With PBEsol, we obtain for PtAg2 intermetallic (P-3m1, trigonal) (on the lattice of PtCu2) a mean distance to the nearest neighbour of 2.584 Å and a mean distance from the Ag site to its 12 nearest neighbours of 2.625 Å.
With PBEsol, we obtain for Au2PdSn intermetallic (P-6m2, hexagonal) (remark: doubtful) a mean distance to the nearest neighbour of 2.723 Å, a lattice constant a of 4.121 Å and a lattice constant c of 5.507 Å.
With PBE, we obtain for a (010)-oriented surface of nickel monosilicide (NiSi) (Pmmn, orthorhombic) (14.7 Å film) a mean distance to the nearest neighbour of 2.334 Å, a distance between the film's outermost nuclei of 13.13 Å and a shortest distance between two atoms of 2.278 Å.
With PBEsol, we obtain for magnesium monoxide (MgO) (Fm-3m, cubic) (+1.5% shear strain between [001] and [110]) a mean distance to the nearest neighbour of 2.108 Å, a shortest distance from O to its first shell of neighbours of 2.108 Å and a longest distance from O to its first shell of neighbours of 2.108 Å.
With PBEsol, we obtain for Pd (Fm-3m) (+1.12% shear strain between [110] and [001]) a mean distance to the nearest neighbour of 2.730 Å, a shortest distance from Pd to its first shell of neighbours of 2.730 Å and a longest distance from Pd to its first shell of neighbours of 2.752 Å.
Calculations on a freestanding sheet of MoSTe (R3m, rhombohedral) (2 layers) with r2SCAN+D3(BJ) yield a mean distance to the nearest neighbour of 2.519 Å, a height between the outermost atoms of 9.929 Å and a mean spacing of the layers of 6.578 Å.
With r2SCAN, we obtain for rubidium silicofluoride (Rb2SiF6) (Fm-3m, cubic) (on the lattice of K2SiF6) a mean distance to the nearest neighbour of 1.953 Å and a mean distance from the Rb site to its 12 nearest neighbours of 2.851 Å.
Calculations on cristobalite-type boron arsenate (+1.5% biaxial strain in the (001) plane, other dimensions held) with r2SCAN yield a mean distance to the nearest neighbour of 1.511 Å, a shortest distance from B to its first shell of neighbours of 1.474 Å and a longest distance from B to its first shell of neighbours of 1.474 Å.
With PBEsol, we obtain for w-indium mononitride (-2.4% biaxial strain in the (0001) plane, other dimensions held) a mean distance to the nearest neighbour of 2.123 Å, a shortest distance from In to its first shell of neighbours of 2.123 Å and a longest distance from In to its first shell of neighbours of 2.134 Å.
With PBEsol, we obtain for a (100) film of Mg5ZnO6 (about 13 Å thick, with Sn for the outermost Mg) a mean distance to the nearest neighbour of 2.087 Å, a height between the outermost atoms of 12.69 Å and a distance from a replaced site to the nearest atom of the rest of the film of 2.243 Å.
Calculations on the (11-20) surface of MgZrO3 (R3c) (5.3 Å film) with PBE yield a mean distance to the nearest neighbour of 1.985 Å, a distance between the film's outermost nuclei of 4.725 Å and a shortest distance between two atoms of 1.919 Å.